Computed values

CaPdIn6 (P4/mmm, No. 123) by r2SCAN meta-GGA => EFG tensor eigenvalue Vzz for Ca 1.37 ×10²¹ V/m², (Vxx − Vyy)/Vzz at the Ca site 0.00, magnitude of the Ca quadrupole coupling constant 1.35 MHz, maximum calcium nuclear quadrupole resonance (NQR) frequency 0.289 MHz, EFG tensor eigenvalue Vzz for Pd -0.91 ×10²¹ V/m², (Vxx − Vyy)/Vzz at the Pd site 0.00
CoNi4Ir2 (C2/m) by r2SCAN meta-GGA => EFG tensor eigenvalue Vzz for Co 1.91 ×10²¹ V/m², magnitude of the Co quadrupole coupling constant 19.4 MHz, maximum cobalt nuclear quadrupole resonance (NQR) frequency 4.16 MHz
Ag2PbBiF8 (P-1) by r2SCAN meta-GGA => EFG tensor eigenvalue Vzz for Ag -5.72 ×10²¹ V/m², (Vxx − Vyy)/Vzz at the Ag site 0.99, EFG tensor eigenvalue Vzz for Pb -7.81 ×10²¹ V/m², (Vxx − Vyy)/Vzz at the Pb site 0.36, EFG tensor eigenvalue Vzz for Bi -13.2 ×10²¹ V/m², (Vxx − Vyy)/Vzz at the Bi site 0.40
Hf2Co3Ru (R-3m, No. 166) by r2SCAN meta-GGA => EFG tensor eigenvalue Vzz for Hf 2.06 ×10²¹ V/m², (Vxx − Vyy)/Vzz at the Hf site 0.00, magnitude of the Hf quadrupole coupling constant 168 MHz, maximum hafnium nuclear quadrupole resonance (NQR) frequency 36.0 MHz, EFG tensor eigenvalue Vzz for Ru -7.74 ×10²¹ V/m², (Vxx − Vyy)/Vzz at the Ru site 0.00
KAuZrS3 (P21/m, No. 11) by r2SCAN meta-GGA => EFG tensor eigenvalue Vzz for K -1.54 ×10²¹ V/m², (Vxx − Vyy)/Vzz at the K site 0.77, magnitude of the K quadrupole coupling constant 2.24 MHz, maximum potassium nuclear quadrupole resonance (NQR) frequency 1.23 MHz, EFG tensor eigenvalue Vzz for Zr 4.46 ×10²¹ V/m², (Vxx − Vyy)/Vzz at the Zr site 0.87
Mg2RuGe2 (C2/m, No. 12) by r2SCAN meta-GGA => EFG tensor eigenvalue Vzz for Ru -5.52 ×10²¹ V/m², (Vxx − Vyy)/Vzz at the Ru site 0.57, magnitude of the Ru quadrupole coupling constant 61.5 MHz, maximum ruthenium nuclear quadrupole resonance (NQR) frequency 17.4 MHz
LuCuGa2 (Cmcm) by r2SCAN meta-GGA => EFG tensor eigenvalue Vzz for Lu 0.84 ×10²¹ V/m², (Vxx − Vyy)/Vzz at the Lu site 0.01, magnitude of the Lu quadrupole coupling constant 70.8 MHz, maximum lutetium nuclear quadrupole resonance (NQR) frequency 15.2 MHz, EFG tensor eigenvalue Vzz for Cu 1.26 ×10²¹ V/m², (Vxx − Vyy)/Vzz at the Cu site 0.94
LaMgPd6 (P4/mmm) by r2SCAN meta-GGA => EFG tensor eigenvalue Vzz for La -2.59 ×10²¹ V/m², (Vxx − Vyy)/Vzz at the La site 0.00, magnitude of the La quadrupole coupling constant 12.9 MHz, maximum lanthanum nuclear quadrupole resonance (NQR) frequency 2.77 MHz, EFG tensor eigenvalue Vzz for Mg -0.17 ×10²¹ V/m², (Vxx − Vyy)/Vzz at the Mg site 0.00
AlF3 (Im-3, No. 204) by r2SCAN meta-GGA => EFG tensor eigenvalue Vzz for Al -0.026 ×10²¹ V/m², (Vxx − Vyy)/Vzz at the Al site 0.00, magnitude of the Al quadrupole coupling constant 0.091 MHz, maximum aluminum nuclear quadrupole resonance (NQR) frequency 0.027 MHz, EFG tensor eigenvalue Vzz for F 12.2 ×10²¹ V/m², (Vxx − Vyy)/Vzz at the F site 0.07
RaSrCo2O6 (Amm2, No. 38) by r²SCAN+U => EFG tensor eigenvalue Vzz for Co -12.7 ×10²¹ V/m², (Vxx − Vyy)/Vzz at the Co site 0.91, magnitude of the Co quadrupole coupling constant 129 MHz, maximum cobalt nuclear quadrupole resonance (NQR) frequency 25.3 MHz
CaIn3Bi4 (C2/m, No. 12) by r²SCAN+rVV10 => EFG tensor eigenvalue Vzz for Ca -0.96 ×10²¹ V/m², (Vxx − Vyy)/Vzz at the Ca site 0.51, magnitude of the Ca quadrupole coupling constant 0.944 MHz, maximum calcium nuclear quadrupole resonance (NQR) frequency 0.197 MHz
Fr4HgSb2 (R-3m, No. 166) by r²SCAN+rVV10 => EFG tensor eigenvalue Vzz for Sb 23.5 ×10²¹ V/m², (Vxx − Vyy)/Vzz at the Sb site 0.00, magnitude of the Sb quadrupole coupling constant 308 MHz, maximum antimony nuclear quadrupole resonance (NQR) frequency 92.4 MHz
Ba2AgRuO6 (Pmmn, No. 59) by r2SCAN meta-GGA => EFG tensor eigenvalue Vzz for Ba -7.21 ×10²¹ V/m², (Vxx − Vyy)/Vzz at the Ba site 0.88, magnitude of the Ba quadrupole coupling constant 41.1 MHz, maximum barium nuclear quadrupole resonance (NQR) frequency 23.1 MHz, EFG tensor eigenvalue Vzz for Ru 8.36 ×10²¹ V/m², (Vxx − Vyy)/Vzz at the Ru site 0.14
Rh5Ga4Al (P4/mmm) by r2SCAN meta-GGA => EFG tensor eigenvalue Vzz for Al 0.31 ×10²¹ V/m², (Vxx − Vyy)/Vzz at the Al site 0.00, magnitude of the Al quadrupole coupling constant 1.10 MHz, maximum aluminum nuclear quadrupole resonance (NQR) frequency 0.330 MHz
Hf2NiRh5 (Pbam) by r2SCAN meta-GGA => EFG tensor eigenvalue Vzz for Hf 0.85 ×10²¹ V/m², (Vxx − Vyy)/Vzz at the Hf site 0.21, magnitude of the Hf quadrupole coupling constant 69.0 MHz, maximum hafnium nuclear quadrupole resonance (NQR) frequency 14.7 MHz
NaNpPo2 (R-3m, No. 166) by r²SCAN+rVV10 => EFG tensor eigenvalue Vzz for Na -0.028 ×10²¹ V/m², (Vxx − Vyy)/Vzz at the Na site 0.00, magnitude of the Na quadrupole coupling constant 0.070 MHz, maximum sodium nuclear quadrupole resonance (NQR) frequency 0.035 MHz, EFG tensor eigenvalue Vzz for Po 3.53 ×10²¹ V/m², (Vxx − Vyy)/Vzz at the Po site 0.00
La2AuSb (Cmcm, No. 63) by r²SCAN+rVV10 => EFG tensor eigenvalue Vzz for Sb 1.32 ×10²¹ V/m², magnitude of the Sb quadrupole coupling constant 17.3 MHz, maximum antimony nuclear quadrupole resonance (NQR) frequency 5.08 MHz
KGdCu2F8 (I422, No. 97) by r²SCAN+U => EFG tensor eigenvalue Vzz for K 1.99 ×10²¹ V/m², (Vxx − Vyy)/Vzz at the K site 0.00, magnitude of the K quadrupole coupling constant 2.90 MHz, maximum potassium nuclear quadrupole resonance (NQR) frequency 1.45 MHz, EFG tensor eigenvalue Vzz for Gd 5.55 ×10²¹ V/m², (Vxx − Vyy)/Vzz at the Gd site 0.00
Ti2AgZn (P4mm, No. 99) by r2SCAN meta-GGA => EFG tensor eigenvalue Vzz for Ag -1.00 ×10²¹ V/m², (Vxx − Vyy)/Vzz at the Ag site 0.00, EFG tensor eigenvalue Vzz for Zn -0.56 ×10²¹ V/m², (Vxx − Vyy)/Vzz at the Zn site 0.00, magnitude of the Zn quadrupole coupling constant 1.66 MHz, maximum zinc nuclear quadrupole resonance (NQR) frequency 0.498 MHz
Mg5AgAl (C2/c, No. 15) by r2SCAN meta-GGA => EFG tensor eigenvalue Vzz for Ag -6.71 ×10²¹ V/m², (Vxx − Vyy)/Vzz at the Ag site 0.24, EFG tensor eigenvalue Vzz for Al 1.50 ×10²¹ V/m², (Vxx − Vyy)/Vzz at the Al site 0.22, magnitude of the Al quadrupole coupling constant 5.30 MHz, maximum aluminum nuclear quadrupole resonance (NQR) frequency 1.58 MHz
Y3Pd2In (P4/mmm, No. 123) by r2SCAN meta-GGA => EFG tensor eigenvalue Vzz for Pd 1.73 ×10²¹ V/m², (Vxx − Vyy)/Vzz at the Pd site 0.00, magnitude of the Pd quadrupole coupling constant 27.6 MHz, maximum palladium nuclear quadrupole resonance (NQR) frequency 8.27 MHz, EFG tensor eigenvalue Vzz for In -9.63 ×10²¹ V/m², (Vxx − Vyy)/Vzz at the In site 0.00
YTaCo (P4/nmm, No. 129) by r2SCAN meta-GGA => EFG tensor eigenvalue Vzz for Y -1.66 ×10²¹ V/m², (Vxx − Vyy)/Vzz at the Y site 0.00, EFG tensor eigenvalue Vzz for Ta 17.6 ×10²¹ V/m², (Vxx − Vyy)/Vzz at the Ta site 0.00, magnitude of the Ta quadrupole coupling constant 1352 MHz, maximum tantalum nuclear quadrupole resonance (NQR) frequency 290 MHz
Rb2PdBr2Cl2 (Cmmm, No. 65) by r²SCAN+rVV10 => EFG tensor eigenvalue Vzz for Rb 1.63 ×10²¹ V/m², (Vxx − Vyy)/Vzz at the Rb site 0.78, magnitude of the Rb quadrupole coupling constant 5.28 MHz, maximum rubidium nuclear quadrupole resonance (NQR) frequency 2.89 MHz, EFG tensor eigenvalue Vzz for Br 37.8 ×10²¹ V/m², (Vxx − Vyy)/Vzz at the Br site 0.12
Mg2ZnGa (P21/m, No. 11) by r2SCAN meta-GGA => EFG tensor eigenvalue Vzz for Zn 5.22 ×10²¹ V/m², (Vxx − Vyy)/Vzz at the Zn site 0.15, magnitude of the Zn quadrupole coupling constant 15.4 MHz, maximum zinc nuclear quadrupole resonance (NQR) frequency 4.60 MHz, EFG tensor eigenvalue Vzz for Ga 7.65 ×10²¹ V/m², (Vxx − Vyy)/Vzz at the Ga site 0.22
Y5Ta2C7 (Cmmm, No. 65) by r2SCAN meta-GGA => EFG tensor eigenvalue Vzz for Ta -43.2 ×10²¹ V/m², magnitude of the Ta quadrupole coupling constant 3312 MHz, maximum tantalum nuclear quadrupole resonance (NQR) frequency 708 MHz
Rb2NaFeF6 (Fm-3m) by r²SCAN+U => EFG tensor eigenvalue Vzz for Rb 0.00 ×10²¹ V/m², EFG tensor eigenvalue Vzz for Na 0.00 ×10²¹ V/m², EFG tensor eigenvalue Vzz for Fe 0.00 ×10²¹ V/m², EFG tensor eigenvalue Vzz for F 6.24 ×10²¹ V/m², (Vxx − Vyy)/Vzz at the F site 0.00
Gd3RhAl3Ge2 (P-62m, No. 189) by r2SCAN meta-GGA => EFG tensor eigenvalue Vzz for Al -3.02 ×10²¹ V/m², (Vxx − Vyy)/Vzz at the Al site 0.27, magnitude of the Al quadrupole coupling constant 10.7 MHz, maximum aluminum nuclear quadrupole resonance (NQR) frequency 3.16 MHz, EFG tensor eigenvalue Vzz for Ge -10.6 ×10²¹ V/m², (Vxx − Vyy)/Vzz at the Ge site 0.00
BaWF7 (P21/m) by r²SCAN+U => EFG tensor eigenvalue Vzz for Ba -3.25 ×10²¹ V/m², (Vxx − Vyy)/Vzz at the Ba site 0.84, magnitude of the Ba quadrupole coupling constant 18.5 MHz, maximum barium nuclear quadrupole resonance (NQR) frequency 10.3 MHz, EFG tensor eigenvalue Vzz for W 39.6 ×10²¹ V/m², (Vxx − Vyy)/Vzz at the W site 0.08
SrCa10Ag3 (Fm-3m, No. 225) by r2SCAN meta-GGA => EFG tensor eigenvalue Vzz for Sr 0.00 ×10²¹ V/m², EFG tensor eigenvalue Vzz for Ag 1.03 ×10²¹ V/m², (Vxx − Vyy)/Vzz at the Ag site 0.00
CuPdSnS4 (Imma, No. 74) by r2SCAN meta-GGA => EFG tensor eigenvalue Vzz for Cu 1.32 ×10²¹ V/m², (Vxx − Vyy)/Vzz at the Cu site 0.40, magnitude of the Cu quadrupole coupling constant 7.00 MHz, maximum copper nuclear quadrupole resonance (NQR) frequency 3.59 MHz, EFG tensor eigenvalue Vzz for Sn -5.54 ×10²¹ V/m², (Vxx − Vyy)/Vzz at the Sn site 0.06
Sc2PdGa (P4/mmm, No. 123) by r2SCAN meta-GGA => EFG tensor eigenvalue Vzz for Sc -0.03 ×10²¹ V/m², EFG tensor eigenvalue Vzz for Pd -2.16 ×10²¹ V/m², (Vxx − Vyy)/Vzz at the Pd site 0.00, magnitude of the Pd quadrupole coupling constant 34.4 MHz, maximum palladium nuclear quadrupole resonance (NQR) frequency 10.3 MHz, EFG tensor eigenvalue Vzz for Ga -0.79 ×10²¹ V/m²
TiV2Te6 (C2/m, No. 12) by r²SCAN+rVV10 => EFG tensor eigenvalue Vzz for Ti -3.30 ×10²¹ V/m², (Vxx − Vyy)/Vzz at the Ti site 0.42, magnitude of the Ti quadrupole coupling constant 19.7 MHz, maximum titanium nuclear quadrupole resonance (NQR) frequency 4.15 MHz, EFG tensor eigenvalue Vzz for V 4.28 ×10²¹ V/m², (Vxx − Vyy)/Vzz at the V site 0.60